DFT results

Compound & Symmetry & Theory & Remark & Result \\
\hline
chalcopyrite MgSiN$_2$ & - & r²SCAN+rVV10 & - & volume of the unit cell 168.3 Å³; number of atoms in the cell 16 \\
chalcopyrite ZnSiAs2 & I-42d & r²SCANh & - & volume of the unit cell (16 atoms) 341.9 Å³ \\
VCr3Se3S3 & P1 & DFT (r2SCAN) & not the ground state & volume of the unit cell (Z = 1) 189.9 Å³ \\
MgGeAs$_2$ & Pna2$_1$ & hybrid DFT (HSE06) & - & volume of the unit cell 396.8 Å³; number of formula units Z 4 \\
Cu-Co-Ni compound Cu$_2$Co$_8$Ni & C2/m & DFT (PBEsol) & - & volume of the unit cell 232.5 Å³; number of atoms in the cell 22 \\
SrGeTe$_2$ & P4/mmm & r²SCAN+rVV10 & - & volume of the unit cell (Z = 1) 129.3 Å³; volume per atom 32.33 Å³ \\
WGe$_2$ (tungsten germanide) & I4/mmm & DFT (r2SCAN) & - & volume of the unit cell 90.34 Å³; number of atoms in the cell 6 \\
galena (PbS) & Fm$\bar{3}$m & DFT (r2SCAN) & - & volume of the unit cell (8 atoms) 211.4 Å³; volume per atom 26.43 Å³ \\
LaTiPd2Zn & I-4m2 & hybrid DFT (HSE06) & - & volume of the unit cell (Z = 2) 199.3 Å³; volume per atom 19.93 Å³ \\
(HF)$_3$(NF$_3$) & R3 & r²SCAN+D3 & - & volume of the unit cell (hexagonal axes) 336.3 Å³; number of atoms in the cell 30 \\
SrMgYTaO$_6$ & F$\bar{4}$3m & SevenNet-0 (machine-learned potential) & - & volume of the unit cell (Z = 4) 503.4 Å³; volume per atom 12.59 Å³ \\
VSeBr & P2$_1$/m & PET-OMat-S+D3(BJ) (machine-learned potential) & - & volume of the unit cell 133.1 Å³; number of atoms in the cell 6 \\
Rh-Pt-Ti compound RhPtTi$_2$ & P4/mmm & DFT (PBEsol) & - & volume of the unit cell 59.76 Å³; number of formula units Z 1 \\
9R-BaRuO3 & R-3m & rVV10 & - & volume of the unit cell (hexagonal axes, 45 atoms) 639.5 Å³ \\
Al$_4$P$_3$Sb & Cm & DFT (r2SCAN) & - & volume of the unit cell 360.2 Å³; number of formula units Z 2 \\
YLuFe2CGe2 & Cm & DFT (r2SCAN) & - & volume of the unit cell (Z = 2) 218.4 Å³ \\
Cu3Cd3P4 & P-43m & DFT (PBEsol) & - & volume of the unit cell 182.6 Å³; number of atoms in the cell 10; volume per atom 18.26 Å³ \\
MoSi$_2$C$_3$ & Imm2 & SevenNet-l3i5 (machine-learned potential) & - & volume of the unit cell (Z = 2) 134.8 Å³ \\
Ge$_9$N$_8$Se$_2$S$_4$ & Pma2 & DFT (r2SCAN) & - & volume of the unit cell 812.4 Å³; number of atoms in the cell 46 \\
RbNpN$_2$ (rubidium neptunium nitride) & C2/m & DFT (r2SCAN) & - & volume of the unit cell 149.0 Å³; number of formula units Z 2 \\
HfN (hafnium nitride) & P6$_3$/mmc & DFT-LDA & - & volume of the unit cell 46.24 Å³; number of atoms in the cell 4; volume per atom 11.56 Å³ \\
Ta-Au compound Ta$_4$Au & I4/m & MACE-MPA-0 (machine-learned potential) & - & volume of the unit cell (Z = 2) 179.3 Å³; volume per atom 17.93 Å³ \\
Li$_2$AsBiO$_6$ & R3 & r²SCAN+rVV10 & - & volume of the unit cell (hexagonal axes) 320.9 Å³; number of formula units Z 3 \\
Sn$_5$S$_4$Te & C2/m & HSEsol & - & volume of the unit cell 501.5 Å³; number of formula units Z 2 \\